First-principles data

Formula, Symmetry, Theory, "Calculated Eg (G0W0, no excitonic correction) [eV]"
triclinic (As2F2)(AsCl3)6, No. 2, "G0W0 from r2SCAN, before the exciton", 4.73